Task: estimate the r²SCAN result for Pt6Ni2Ge (space group C2/m).
Answer: saturation magnetic polarisation Js 0.24 T and electron spin polarisation at εF -30 %

Q: What does r²SCAN give for SnPtCe (space group P-62m)?
A: The saturation magnetic polarisation Js is 0.18 T and the electron spin polarisation at εF is 33 %.

Task: estimate the r²SCAN result for K2MnCr2S6 (space group C2/m).
Answer: saturation magnetic polarisation Js 0.44 T

Task: estimate the r²SCAN result for tetragonal FeMnAs.
Answer: saturation magnetic polarisation Js 0.74 T and electron spin polarisation at εF -54 %

Task: estimate the r²SCAN result for IrEuLiH6 (space group F-43m).
Answer: saturation magnetic polarisation Js 0.87 T

Task: estimate the r²SCAN result for GdLa3N4 (space group P1).
Answer: saturation magnetic polarisation Js 0.57 T

Q: What does r2SCAN+rVV10 give for LaTiTe3 (space group C2/m)?
A: The saturation magnetic polarisation Js is 0.077 T and the electron spin polarisation at εF is 77 %.

Q: What does r²SCAN give for Co5Fe3 (space group Amm2)?
A: The saturation magnetic polarisation Js is 2.33 T and the electron spin polarisation at εF is -60 %.

Q: What does r²SCAN give for IrLa2Sr (space group R-3m)?
A: The saturation magnetic polarisation Js is 0.013 T and the electron spin polarisation at εF is 26 %.

Q: What does r2SCAN+U give for CrAlRbF6 (space group Imma)?
A: The saturation magnetic polarisation Js is 0.36 T.

Q: What does r²SCAN give for Rh2WV5 (space group Amm2)?
A: The saturation magnetic polarisation Js is 0.094 T and the electron spin polarisation at εF is 64 %.

Q: What does r²SCAN give for InNiTi (space group P-62m)?
A: The saturation magnetic polarisation Js is 0.16 T and the electron spin polarisation at εF is 39 %.

Q: What does r2SCAN+U+rVV10 give for WTl3Br8 (space group Cmc2_1)?
A: The saturation magnetic polarisation Js is 0.031 T.

Task: estimate the r²SCAN result for ScTi (space group Amm2).
Answer: saturation magnetic polarisation Js 0.003 T and electron spin polarisation at εF -1 %

Task: estimate the r2SCAN+rVV10 result for TiNb2Te4Se2 (space group R3m).
Answer: saturation magnetic polarisation Js 0.083 T and electron spin polarisation at εF -41 %

Q: What does r²SCAN give for PuCaLiF8 (space group C2)?
A: The saturation magnetic polarisation Js is 0.24 T.